Ga2GeTe (I-42d), (110) surface, 4.2 Å film; HSE06; surface electron affinity 3.70 eV